Simulation summary

Q: What does r²SCAN give for Mg2 Pd1 Zn3 (space group R3̄m)?
A: The elastic constant (C11) is 160 GPa, the elastic constant (C12) is 54.5 GPa, the elastic constant (C13) is 55.0 GPa, the elastic constant (C33) is 195 GPa, the elastic constant (C44) is 60.0 GPa and the elastic constant (C14) is 10.9 GPa.

Task: estimate the r²SCAN result for Ni1 Sc3 Zn8 (space group R3m).
Answer: elastic constant (C11) 174 GPa, elastic constant (C12) 65.8 GPa, elastic constant (C13) 54.3 GPa, elastic constant (C33) 156 GPa, elastic constant (C44) 51.0 GPa and elastic constant (C14) -7.4 GPa